## hexagonal Li$_{2}$O$_{2}$ (lithium peroxide) in P$\bar{6}$2m
r2SCAN results
√⟨u²⟩ per Cartesian component for Li at 0 K: 0.082 Å
√⟨u²⟩ per Cartesian component for O at 0 K: 0.060 Å

## Dy3CuSiS7 in P63
r2SCAN results
√⟨u²⟩ per Cartesian component for Dy at 0 K: 0.035 Å
√⟨u²⟩ per Cartesian component for Cu at 0 K: 0.048 Å
√⟨u²⟩ per Cartesian component for Si at 0 K: 0.046 Å
√⟨u²⟩ per Cartesian component for S at 0 K: 0.050 Å

## SrGaAlSe4 in P4/nbm
r2SCAN+rVV10 results
√⟨u²⟩ per Cartesian component for Sr at 0 K: 0.048 Å
√⟨u²⟩ per Cartesian component for Ga at 0 K: 0.044 Å
√⟨u²⟩ per Cartesian component for Al at 0 K: 0.052 Å
√⟨u²⟩ per Cartesian component for Se at 0 K: 0.044 Å

## tetragonal BaN$_{2}$Zr in P4/nmm
r2SCAN results
√⟨u²⟩ per Cartesian component for Ba at 0 K: 0.039 Å
√⟨u²⟩ per Cartesian component for Zr at 0 K: 0.032 Å
√⟨u²⟩ per Cartesian component for N at 0 K: 0.062 Å

## orthorhombic Gd$_{2}$O$_{4}$Sr in Pnma
r2SCAN results
√⟨u²⟩ per Cartesian component for Sr at 0 K: 0.041 Å
√⟨u²⟩ per Cartesian component for Gd at 0 K: 0.031 Å
√⟨u²⟩ per Cartesian component for O at 0 K: 0.059 Å

## tetragonal Be$_{2}$K$_{2}$Na$_{4}$O$_{5}$ in P4$_{2}$/mnm
r2SCAN results
√⟨u²⟩ per Cartesian component for K at 0 K: 0.060 Å
√⟨u²⟩ per Cartesian component for Na at 0 K: 0.063 Å
√⟨u²⟩ per Cartesian component for Be at 0 K: 0.060 Å
√⟨u²⟩ per Cartesian component for O at 0 K: 0.063 Å

## orthorhombic Br$_{3}$CuRb$_{2}$ in Pnma
r2SCAN+rVV10 results
√⟨u²⟩ per Cartesian component for Rb at 0 K: 0.055 Å
√⟨u²⟩ per Cartesian component for Cu at 0 K: 0.061 Å
√⟨u²⟩ per Cartesian component for Br at 0 K: 0.053 Å

## Be3Mn4Si3O12Se in P-43n
r2SCAN+U results
√⟨u²⟩ per Cartesian component for Be at 0 K: 0.058 Å
√⟨u²⟩ per Cartesian component for Mn at 0 K: 0.045 Å
√⟨u²⟩ per Cartesian component for Si at 0 K: 0.041 Å
√⟨u²⟩ per Cartesian component for O at 0 K: 0.056 Å
√⟨u²⟩ per Cartesian component for Se at 0 K: 0.043 Å